[PET-MAD-S 1.6 (machine-learned potential)] BaZnSnSi2 (I-4m2): C44 = 19.79 GPa, Voigt-Reuss-Hill Poisson ratio ν_VRH = 0.372, aggregate compressional wave velocity VP = 3.632 km/s, transverse sound velocity vt of the polycrystalline aggregate = 1.641 km/s, elastic Debye temperature θD = 192.5 K
[r²SCAN] tetragonal Rh2MnTa (I4/mmm, #139): N(EF) with SOC = 0.19 per eV per atom, E_coh (SOC) = 5.88 eV per atom
[r2SCAN+rVV10] C14H20Co3N22O10 (P-1): shortest O–H distance = 1.00 angstrom, shortest C–H distance = 1.08 angstrom, NN N–N separation = 1.15 angstrom, shortest C–O distance = 1.25 angstrom, shortest C–N distance = 1.32 angstrom, shortest Co–N distance = 2.05 angstrom
[r²SCAN] orthorhombic Ga3CuBa (Cmcm, #63): K0 = 59 GPa